Simulation summary

| compound | symmetry | method | net magnetization [μB/atom] |
|---|---|---|---|
| CoCuPd8 | Cmmm | HSE06 hybrid DFT | 0.47 |
| C14H28MnN2O12S2 | P-1 | r2SCAN+rVV10 | 0.08 |
| Ba3Mg3Ag2 | Pnma | r2SCAN meta-GGA | 0.10 |
| HfV2S3Se3 | P3m1 | HSE06+D3(BJ) | 0.22 |